DFT results

orthorhombic Ti3Pt4Si4 [Immm, No. 71] / r²SCAN (remark: metallic, and in good metals electrons carry most of the heat) / bulk over shear modulus: 2.39 / longitudinal sound speed: 5.41 km/s / transverse sound speed: 2.81 km/s / mean sound speed: 3.14 km/s / Debye temperature: 377 K / minimum lattice thermal conductivity: 1.0 W/(m K)
cubic TiMn3Co4 [Im-3m, No. 229] / r²SCAN / reflectance (450 nm): 55 % / reflectance (550 nm): 52 % / reflectance (633 nm): 46 % / reflectance (650 nm): 46 %
tetragonal La2MgAu3Zn4 [P-4m2, No. 115] / r²SCAN / reflectance (450 nm): 48 % / reflectance (550 nm): 59 % / reflectance (633 nm): 63 % / reflectance (650 nm): 65 %
calcium ferrite-type CaAl2O4 [Pnma, No. 62], (101) facet / r²SCAN / surface energy: 1.71 J/m²
Pd15Sn4Te [P4/mmm] / r²SCAN / colour CIELAB (L*): 85 / colour CIELAB (a*): -1 / colour CIELAB (b*): 3 / colour CIELAB (C*): 3
orthorhombic K2PbO3 [Cmc21, No. 36] / r²SCAN / mean Bader basin volume (K): 20.2 Å³ / mean Bader basin volume (Pb): 17.3 Å³ / mean Bader basin volume (O): 17.8 Å³
orthorhombic La2Pt2In [Cmmm, No. 65] / r²SCAN / unscreened plasma energy of free electrons: 3.64 eV / least unscreened plasma energy over polarisations: 3.13 eV / lowest plasmon: 12.19 eV / plasmonic quality −ε1/ε2 at 633 nm: 0.09 / sunlight absorbed by an opaque piece: 46 % / daylight through a 10 nm film: 34 %
SiAs2 [Pnma] / HSE06 / calculated band gap: 1.14 eV
tetragonal Pd2NbGa [P4/mmm, No. 123] / r²SCAN / electrons per atom (filled shells, Pd 4d): 9.2 / band centre from the Fermi level (filled shells, Pd 4d): -3.92 eV / electrons per atom (filled shells, Nb 4d): 4.2 / band centre from the Fermi level (filled shells, Nb 4d): -2.21 eV / electrons per atom (filled shells, Ga 4s): 1.0 / band centre from the Fermi level (filled shells, Ga 4s): -7.71 eV
tetragonal CaMnCuGe2 [I-4m2, No. 119] / r²SCAN / formation energy: -0.45 eV per atom
tetragonal CaZrV2O8 [I-4m2, No. 119] / r²SCAN+rVV10 / density: 4.01 g/cm³ / energy above competing phases: -17 meV/atom / cohesive energy: 6.51 eV/atom
triclinic ordered AuBTe0.25S0.25Se1.5 [P1, No. 1] / HSE06 (remark: doubtful: the result may have an error that comes from the set-up or the analysis) / mean distance from the Au site to its first shell of neighbours: 2.747 Å